DFT results

formula; symmetry; case; theory; remark; result
tetragonal ScTi3Sb2; I4mm; -; r²SCAN; -; "unscreened free-electron (Drude) plasma energy 2.36 eV; minimum unscreened plasma energy over polarizations 2.00 eV; lowest plasmon energy 16.78 eV; solar absorptance of an opaque sample 48 %; visible light transmission (VLT) through a 10 nm film 35 %; spectral width of the hyperbolic regime 0.00 eV"
rhombohedral CuSiAsTe; R3m; -; r2SCAN+rVV10; -; formation energy from the elements -0.01 eV atom⁻¹
monoclinic C9H20N2O4; P21; -; HSE; -; "theoretical minimum vertical gap between the valence and conduction bands 6.80 eV; theoretical band gap including spin-orbit coupling 6.75 eV"
Na3AcSb2Se6; C2/m; -; r2SCAN+rVV10; -; formation energy from the elements -1.15 eV atom⁻¹
triclinic Ni8CrNb15O48; P1; -; r2SCANh; the magnetic order is undecided; "highest magnetic moment on any atom 1.70 Bohr magnetons; spontaneous magnetization 0.04 T; energy of the lowest non-ferromagnetic order relative to the ferromagnetic state -1 meV per magnetic atom"
alpha-silicon nitride; -; carbon incorporated on the nitrogen sublattice, 2a site at (0, 0, 0.29); r2SCAN with HSE06 band edges; -; "no-phonon line energy for electron trapping by the defect in charge state 0 3.41 eV; relaxation energy for electron capture in charge state 0 0.82 eV; avg. phonon energy (e⁻ capture at q = 0) 92 meV; lower-bound Huang-Rhys factor for capture of an electron by the defect with charge 0 8.9; classical energy barrier to non-radiative electron capture by the defect in charge state 0 2.05 eV; luminescence band maximum for radiative capture of an electron by the defect with charge 0 2.59 eV"
Sr2(O2)F2; C2/m; -; r²SCAN; -; electron effective mass m* 1.10 m_e
tetragonal YPd7Bi2; I4/mmm; -; r²SCAN; -; "450 nm reflectance 54 %; 550 nm reflectance 60 %; 633 nm reflectance 56 %; 650 nm reflectance 56 %"